When rhombohedral gallium aluminum antimonide GaAl₆Sb₇ [R3m, #160] is calculated with PET-OMat-S (machine-learned potential), the unit cell volume (hexagonal axes, 42 atoms) is 1268 Å³.
When monoclinic Cr₅Te₆Se₂ [C2/m, #12] is calculated with GGA-PBEsol, the unit cell volume is 599.1 Å³, the number of formula units Z is 2 and the volume per atom is 23.04 Å³.
We ran r²SCAN on rhombohedral nickel aluminum silicide Ni₄Al₃Si [R3, #146] and found that its unit cell volume (hexagonal axes) is 282.0 Å³ and its number of formula units Z is 3.
When tetragonal Bi₂O₂S [I4/mmm, #139] is calculated with PBE+D3, the unit cell volume is 181.8 Å³ and the number of formula units Z is 2.
When tetragonal strontium aluminum sulfide SrAl₂S₄ [I422, #97] is calculated with r²SCAN, the unit cell volume is 331.1 Å³ and the number of atoms in the cell is 14.
When B2 IrAl [Pm-3m] is calculated with RPBE, the unit cell volume is 27.84 Å³ and the number of formula units Z is 1.
We ran r²SCAN on CsAgCl2 [Cmme] and found that its unit cell volume is 519.2 Å³ and its number of atoms in the cell is 16.
When tetragonal iron gallium oxide FeGaO₄ [I4₁md, #109] is calculated with r²SCAN, the unit cell volume (Z = 4) is 227.3 Å³.
When orthorhombic gadolinium gallium carbide Gd₃GaC₃ [Pmma, #51] is calculated with r²SCAN, the unit cell volume is 256.8 Å³ and the number of formula units Z is 2.
When tetragonal CuI is calculated with PET-OMAD-S+D3(BJ) (machine-learned potential), the unit cell volume is 92.69 Å³ and the number of atoms in the cell is 4.
We ran r2SCAN+D3(BJ) on TlBiCl6 [P312] and found that its unit cell volume is 239.9 Å³ and its number of atoms in the cell is 8.
When hexagonal CaZnOS [P6₃mc, #186] is calculated with GGA-PBEsol, the unit cell volume (8 atoms) is 135.9 Å³.
When monoclinic scandium hafnium nitride Sc₃Hf₂N₄ [C2/m, #12] is calculated with GGA-PBEsol, the unit cell volume is 226.0 Å³, the number of atoms in the cell is 18 and the volume per atom is 12.56 Å³.
We ran rVV10 on monoclinic InAt₃ [C2/m, #12] and found that its unit cell volume is 688.8 Å³ and its number of atoms in the cell is 16.
When cubic Cs₂SeBrF₆ [Fm3̄m, #225] is calculated with r²SCAN, the unit cell volume is 895.0 Å³ and the number of formula units Z is 4.
We ran r²SCAN on K2Cr4O13 [Pc] and found that its unit cell volume is 602.3 Å³ and its number of atoms in the cell is 38.
When orthorhombic Au-Ag-Sn compound Au₂AgSn [Amm2, #38] is calculated with GGA-PBEsol, the unit cell volume (Z = 4) is 294.2 Å³ and the volume per atom is 18.39 Å³.
We ran r2SCAN+rVV10 on monoclinic PaCCl [C2/m, #12] and found that its unit cell volume (Z = 4) is 239.2 Å³ and its volume per atom is 19.93 Å³.
We ran GGA-PBEsol on rhombohedral MgBe₄S₂Se₃ [R3m, #160] and found that its unit cell volume (hexagonal axes) is 521.2 Å³, its number of formula units Z is 3 and its volume per atom is 17.37 Å³.
We ran GGA-PBEsol on monoclinic Cu-Zn-Al compound Cu₄ZnAl [C2/m, #12] and found that its unit cell volume (12 atoms) is 145.3 Å³.
When trigonal PbZr₅Te₃Se [P3m1, #156] is calculated with r²SCAN, the unit cell volume is 234.7 Å³, the number of atoms in the cell is 10 and the volume per atom is 23.47 Å³.
When Nb2CN [R-3m] is calculated with r²SCAN, the unit cell volume (hexagonal axes) is 263.3 Å³, the number of atoms in the cell is 24 and the volume per atom is 10.97 Å³.
When cubic lithium copper titanium telluride LiCu₃TiTe₄ [P4̄3m, #215] is calculated with WC, the unit cell volume is 219.1 Å³, the number of atoms in the cell is 9 and the volume per atom is 24.35 Å³.
We ran MS0 on cubic Sr-Pd-Cu compound SrPdCu₄ [F4̄3m, #216] and found that its unit cell volume is 364.3 Å³, its number of formula units Z is 4 and its volume per atom is 15.18 Å³.